With SevenNet-l3i5 (machine-learned potential), we obtain for B1 Ba1 Ca1 O6 Ru1 [F-43m, no. 216] (remark: not the ground state) a cell volume V (40 atoms) of 438.7 Å³.

With r2SCAN, we obtain for Be1 Hg1 Pb1 Se4 [Aem2, no. 39] a unit cell volume (28 atoms) of 763.3 Å³.

Calculations on Ca1 Sc1 Y2 [P4/mmm, no. 123] with r2SCAN yield a unit-cell volume of 134.6 Å³ and a number of atoms in the cell of 4.

Calculations on Al1 Au1 S2 [Fdd2, no. 43] with r2SCAN+rVV10 yield a unit cell volume of 676.2 Å³ and a number of formula units Z of 8.

Calculations on Cl1 H2 Na4 [R-3m, no. 166] with r2SCAN+rVV10 yield a unit-cell volume (hexagonal axes) of 415.0 Å³ and a number of atoms in the cell of 21.

Calculations on Fe2CoAl5 [P4/mmm] with r2SCAN yield a cell volume (8 atoms) of 98.24 Å³.

Calculations on Br6 Cs1 In1 Np1 [P312, no. 149] with r2SCAN+U yield a unit cell volume (9 atoms) of 411.2 Å³.

With PET-MAD-S 1.6 (machine-learned potential), we obtain for Ag4 Cu1 Zn1 [C2/m, no. 12] a conventional cell volume of 189.9 Å³ and a number of atoms in the cell of 12.

With r2SCAN+SOC, we obtain for Cs2AgAuTiS4 [C222] a conventional cell volume (18 atoms) of 500.1 Å³.

With r2SCAN, we obtain for Co1 Ga4 La2 Ru3 [P-4m2, no. 115] a unit cell volume (10 atoms) of 185.3 Å³.

With LDA, we obtain for Ge1 Si7 [I-42m, no. 121] a unit cell volume of 321.1 Å³ and a number of formula units Z of 2.

Calculations on Al3 Cu2 La1 [Cmcm, no. 63] with r2SCAN yield a unit cell volume of 428.4 Å³ and a number of formula units Z of 4.

Calculations on Al1 Ga1 P2 [P3m1, no. 156] with PBEsol yield a unit cell volume of 80.99 Å³ and a number of formula units Z of 1.

With r2SCAN+rVV10, we obtain for K1 Nb1 S2 [P63/mmc, no. 194] a unit cell volume of 159.3 Å³ and a number of formula units Z of 2.

With PET-OMAD-S (machine-learned potential), we obtain for β-trimagnesium diarsenide a volume of the conventional unit cell (5 atoms) of 104.9 Å³ and a volume per atom of 20.98 Å³.

With PET-OMat-S (machine-learned potential), we obtain for TiB (titanium monoboride) [Pnma, no. 62] a unit cell volume (8 atoms) of 85.46 Å³ and a volume per atom of 10.68 Å³.

Calculations on LiAlSe2 (lithium aluminum diselenide) [I-42d, no. 122] with TM yield a volume of the unit cell of 362.3 Å³, a number of formula units Z of 4 and a volume per atom of 22.64 Å³.

With HSE06, we obtain for La1 Pd2 Sb2 Sr1 [P-3m1, no. 164] a unit cell volume of 158.2 Å³ and a number of atoms in the cell of 6.

With PBE, we obtain for Bi1 O2 Rb1 [R-3m, no. 166] a cell volume (hexagonal axes, Z = 3) of 230.0 Å³.

With r2SCAN, we obtain for Bi1 Pd1 Rh1 [P4/nmm, no. 129] a unit cell volume (6 atoms) of 112.9 Å³.

With r2SCAN+D4, we obtain for TiOCl2 (titanium dichloride oxide) [Immm, no. 71] a unit-cell volume (8 atoms) of 154.7 Å³.

Calculations on Ru2GaAl [Fm-3m] with r2SCAN yield a unit cell volume of 213.8 Å³ and a number of atoms in the cell of 16.

With r2SCAN, we obtain for Ag1 Al2 Ga1 La1 [Imm2, no. 44] a unit cell volume of 207.6 Å³ and a number of atoms in the cell of 10.

Calculations on CaC2-I [I4/mmm] with PET-MAD-S 1.6 (machine-learned potential) yield a unit-cell volume (6 atoms) of 97.34 Å³ and a volume per atom of 16.22 Å³.

With PBEsol, we obtain for TlPb2 [P-3m1] a volume of the conventional unit cell of 88.71 Å³ and a number of formula units Z of 1.

Calculations on Ag2 Ba1 Pd4 Sr3 [C2, no. 5] with PBEsol yield a unit-cell volume (20 atoms) of 481.9 Å³ and a volume per atom of 24.10 Å³.

Calculations on Au4 Ti1 [I4/m, no. 87] with r2SCAN+rVV10 yield a volume of the conventional unit cell of 167.0 Å³ and a number of formula units Z of 2.

Calculations on Ge1 Pt1 Sr2 [P21/m, no. 11] with r2SCAN+rVV10 yield a conventional cell volume of 224.3 Å³, a number of atoms in the cell of 8 and a volume per atom of 28.04 Å³.

Calculations on SrAgAs [P-6m2] with r2SCAN+D3(BJ) yield a cell volume V of 74.27 Å³ and a number of atoms in the cell of 3.

Calculations on Mo1 O4 Ta1 [P21/c, no. 14] with PBE yield a cell volume V (12 atoms) of 131.7 Å³.

With PBEsol, we obtain for Ba3 Mg4 O7 [Immm, no. 71] a unit cell volume (Z = 2) of 452.5 Å³.

Calculations on Al1 F6 Fe1 [R-3, no. 148] with r2SCAN+U yield a unit cell volume (hexagonal axes) of 279.4 Å³, a number of formula units Z of 3 and a volume per atom of 11.64 Å³.